First-principles data

We ran r²SCAN+D3(BJ) on AsS<sub>2</sub> [#194] and found that its unit-cell volume (Z = 2) is 113.8 Å³ and its volume per atom is 18.96 Å³.